r2SCAN with HSE06 band edges predicts that Fe on Ga's site in SrGaAlS4 [P4/nbm] has an emission linewidth at 300 K for hole capture by the -1 charge state of 0.39 eV. DFT (r2SCAN) gives monoclinic La2NiAuZn [P2_1/m] a ħω_p of 2.98 eV, a root-mean-square Fermi velocity of 2.95 ×10⁵ m/s, a resistivity–mean free path product (ρλ) of 18.2 ×10⁻¹⁶ Ω m², a minimum plasma frequency of 2.41 eV, a highest plasma frequency ω_p in any direction of 3.38 eV and a ρλ along the most favorable axis of 14.2 ×10⁻¹⁶ Ω m². hybrid DFT (HSE06) gives the Be self-interstitial (Be_i) in monoclinic Na2BeB2O5 [C2/c] a (0/2+) defect level above the top of the valence band of 4.58 eV, a (0/2+) defect level below the bottom of the conduction band of 2.18 eV, a (1-/0) defect level above the top of the valence band of 6.53 eV and a (1-/0) defect level below the bottom of the conduction band of 0.23 eV. HSE06 + SOC predicts that free holes in orthorhombic MgHfN2 [Pnma] has a maximum PF/τ at 300 K of 4.7 ×10¹⁰ W/(m K² s), a maximum PF/τ at 600 K of 13 ×10¹⁰ W/(m K² s) and a maximum PF/τ at 900 K of 27 ×10¹⁰ W/(m K² s).